Calculated properties

| Compound | Symmetry | experimental value | Theory | Remark | Result |
|---|---|---|---|---|---|
| low-pressure magnesium boron nitride | - | - | r2SCAN | - | ε_inf 3.83; ionic dielectric constant ε_ion 4.89; refractive index 1.96; birefringence Δn 0.221; sub-bandgap reflectance 0.105; electronic polarizability α_e 10.0 Å³ per formula unit |
| monoclinic La2ZnMnO6 | - | - | HSE06 | - | ε_inf 5.28; refractive index 2.30; birefringence Δn 0.028; sub-bandgap reflectance 0.155; electronic polarizability α_e 16.7 Å³ per formula unit |
| rubidium hexafluorosilicate (Rb2SiF6) | No. 225 | refractive index = 1.3534 (at 589 nm) | HSE06 | - | ε_inf 1.86; refractive index 1.36; birefringence Δn 0.000; sub-bandgap reflectance 0.024; electronic polarizability α_e 7.90 Å³ per formula unit |
| TlDyS2 | No. 166 | - | HSE06 | - | ε_inf 6.41; refractive index 2.53; birefringence Δn 0.118; sub-bandgap reflectance 0.188; electronic polarizability α_e 15.7 Å³ per formula unit |
| MnTeO3 | Pnma | - | HSE06 | - | ε_inf 4.48; refractive index 2.12; birefringence Δn 0.137; sub-bandgap reflectance 0.128; electronic polarizability α_e 8.43 Å³ per formula unit |
| Mg2ZrTiN4 | No. 10 | - | r2SCAN | has imaginary modes | ε_inf 8.94; refractive index 2.99; birefringence Δn 0.605; sub-bandgap reflectance 0.249; electronic polarizability α_e 14.8 Å³ per formula unit; highest infrared-active longitudinal optical mode frequency 693 cm⁻¹ |
| Rb2Li2GeO4 | P-1 | - | r2SCAN | - | ε_inf 2.74; ionic dielectric constant ε_ion 5.77; refractive index 1.65; birefringence Δn 0.026; sub-bandgap reflectance 0.061; electronic polarizability α_e 11.8 Å³ per formula unit |
| Ba3Pb2(BO3)3Br | C2221 | - | r2SCAN | - | ε_inf 3.68; ionic dielectric constant ε_ion 11.8; refractive index 1.92; birefringence Δn 0.010; sub-bandgap reflectance 0.099; electronic polarizability α_e 34.3 Å³ per formula unit |